Simulation summary

IrSbTe (P213, #198) | r2SCAN meta-GGA | Frohlich mass (hole) 0.31 m_e | Frohlich mass (electron) 1.0 m_e
Ag2GeHgS2Se2 (Fmm2, #42), (110) slab, 5.8 Å film | r2SCAN meta-GGA | surface ionization energy 5.99 eV
Ta4Nb4Rh (I4/mmm) | r2SCAN meta-GGA | absorption of a small sphere in water (400 to 700 nm) 13 μm²/μm³ | absorption of a small sphere in water (700 to 1350 nm) 3.4 μm²/μm³
HfMoN6Ti4 (P4/mmm, #123) | r2SCAN+SOC | density of states within about 0.4 eV of the Fermi level 0.472 states/eV per atom
B20 ReSi | r2SCAN meta-GGA | formation energy -0.29 eV per atom [measured: formation enthalpy -10.2 kcal/mol (cubic)]
CoS2 (Pa-3) | PBE0 | elastic constant C33 98.9 GPa | elastic constant C44 61.1 GPa | elastic constant C66 97.4 GPa
AuGaO2 (P63/mmc, #194) | HSE06 hybrid DFT | calculated smallest direct gap 2.683 eV
CrGdNiSi4Sm (Pmmn, #59), (010) slab | r2SCAN meta-GGA | surface energy 1.47 J/m²
cubic HfN(100)/tetragonal Th2N2Te(101) interface | r2SCAN+rVV10 | shortest distance across 2.10 Å | interface dipole 0.72 eV
Ga2Ir2Ti (Pmmn, #59) | r2SCAN meta-GGA | states at Fermi level with spin-orbit coupling 0.43 per eV per atom
Fe3Rh4In (P4/mmm), double counting: fixed, bands: r2scan, kelvin: 600 | r2SCAN+DMFT at 600 K with a fixed double counting | magnetic ions' share of the states at the poorer edge of the gap by DMFT, taken as 0 if there is no gap or a wide band sets it 0.00 % | mean lasting moment of the Fe atoms by DMFT 2.86 μB
Cr2NiSe4 (C2/m, #12) | r2SCAN shifted to the HSE06 gap | calculated onset above band gap 0.05 eV | onset of direct absorption at 10 per μm 1.23 eV | direct absorption at 589 nm 38 per μm | efficiency of an ideal solar cell 0.5 μm thick by direct absorption 30.2 %
Fe4CuZn5 (P4/mmm) | r2SCAN meta-GGA | field gradient Vzz (Cu) 1.44 ×10²¹ V/m² | field gradient's asymmetry (Cu) 0.00 | quadrupole coupling size (Cu) 7.64 MHz | highest NQR line (Cu) 3.82 MHz
CoCu2O6Se (P-1, #2) | r2SCAN+U shifted to the HSE06 gap | calculated onset above band gap 0.09 eV | onset of direct absorption at 10 per μm 2.18 eV | direct absorption at 589 nm 2.8 per μm | efficiency of an ideal solar cell 0.5 μm thick by direct absorption 20.2 %
Ca2IrO3 (Immm, #71) | r2SCAN-L | density of states within about 0.2 eV of the Fermi level 0.398 states/eV per atom
C5TaTi4 (I4/m, #87), (001) slab, 8.7 Å film | r2SCAN meta-GGA | work function 4.12 eV